DFT results

## CrOs₃Al₂ intermetallic in No. 65
SOGGA11 results
remark: doubtful
conventional cell volume (Z = 2): 162.7 Å³
volume per atom: 13.56 Å³

## MgHgZnTe3 in P3m1
PET-MAD-S 1.6 (machine-learned potential) results
conventional cell volume: 195.1 Å³
number of atoms in the cell: 6
volume per atom: 32.52 Å³

## Fe₉AlZn₂ intermetallic in No. 164
r2SCAN+rVV10 results
conventional cell volume (12 atoms): 143.5 Å³
volume per atom: 11.96 Å³

## Ta₆Te₃S in No. 38
r2SCAN+D3(BJ) results
conventional cell volume: 427.2 Å³
number of formula units Z: 2

## Fe₅Zn₃ intermetallic in No. 65
r2SCAN results
conventional cell volume: 197.4 Å³
number of formula units Z: 2

## TaWMo3 in I4mm
AM05 results
conventional cell volume: 156.9 Å³
number of formula units Z: 2

## Mg3Zn4Ge4TeO18 in P3
PBEsol results
conventional cell volume: 303.6 Å³
number of formula units Z: 1

## RbHI₂ in No. 140
PBEsol results
conventional cell volume (Z = 4): 585.6 Å³

## In₆GaP₂Sb₅ in No. 160
r2SCAN results
conventional cell volume (hexagonal axes, 42 atoms): 1329 Å³

## Cs₂SrClI₃ in No. 71
PET-OMat-S (machine-learned potential) results
conventional cell volume: 732.5 Å³
number of atoms in the cell: 14
volume per atom: 52.32 Å³

## Li2HfBr6 in P-31m
r2SCAN+D3(BJ) results
conventional cell volume: 239.9 Å³
number of formula units Z: 1

## Na3Li3OS2 in I-4m2
r2SCANh results
conventional cell volume (18 atoms): 292.5 Å³
volume per atom: 16.25 Å³

## KBiHf₂O₆ (potassium bismuth hafnium oxide) in No. 123
PBEsol results
conventional cell volume (Z = 1): 135.5 Å³

## Li₂Fe₃B₂ (lithium iron boride) in No. 55
PBE results
conventional cell volume: 131.7 Å³
number of atoms in the cell: 14

## Ta₂Cu intermetallic in No. 123
r2SCAN+rVV10 results
conventional cell volume (Z = 1): 53.02 Å³

## η′-Cu₆Sn₅
r2SCAN0 results
conventional cell volume (Z = 4): 770.4 Å³

## La2MnFeO6 in R-3
r2SCAN results
conventional cell volume (hexagonal axes, Z = 3): 352.4 Å³
volume per atom: 11.75 Å³

## AgSn in Pm-3m
r2SCAN results
conventional cell volume (2 atoms): 44.17 Å³

## HfZn₃ intermetallic in No. 221
PBEsol results
conventional cell volume (Z = 1): 62.81 Å³
volume per atom: 15.70 Å³

## POF in No. 4
LDA results
conventional cell volume: 85.73 Å³
number of formula units Z: 2

## Cu₂Hg₃S₄ (copper mercury sulfide) in No. 15
r2SCAN+rVV10 results
conventional cell volume (Z = 4): 754.6 Å³
volume per atom: 20.96 Å³

## RbFeBr₄ (rubidium iron bromide) in No. 11
r2SCAN+U+rVV10 results
conventional cell volume (Z = 2): 443.8 Å³

## NZP-type NaZr₂(AsO₄)₃
r2SCAN results
conventional cell volume (hexagonal axes): 1692 Å³
number of atoms in the cell: 108

## ordered Si₀.₂₅Ge₀.₇₅ in No. 160
GFN1-xTB (tight binding) results
conventional cell volume (hexagonal axes): 569.3 Å³
number of atoms in the cell: 24
volume per atom: 23.72 Å³

## Cu3Ag in I4/mmm
EAM (force field) results
conventional cell volume (Z = 2): 108.2 Å³

## Pb₃SSeTe in No. 44
PBE results
conventional cell volume (12 atoms): 368.7 Å³

## kagome-staircase Ni₃V₂O₈
MS2 results
conventional cell volume: 547.0 Å³
number of atoms in the cell: 52
volume per atom: 10.52 Å³

## Cs₂MgSnTe₄ (cesium magnesium tin telluride) in No. 121
r2SCAN-L results
conventional cell volume: 638.7 Å³
number of formula units Z: 2

## IrCo₂PdGa₄ intermetallic in No. 5
SevenNet-0 (machine-learned potential) results
conventional cell volume: 647.3 Å³
number of formula units Z: 6
volume per atom: 13.49 Å³

## C₆H₂₃N₃NiO₇Se in No. 2
r2SCAN+rVV10 results
conventional cell volume (82 atoms): 664.8 Å³

## La₂LuAlO₆ (lanthanum lutetium aluminum oxide) in No. 123
PBE results
conventional cell volume: 133.2 Å³
number of formula units Z: 1
volume per atom: 13.32 Å³

## BaSrMo₂O₈ (barium strontium molybdenum oxide) in No. 6
N12 results
conventional cell volume: 196.3 Å³
number of formula units Z: 1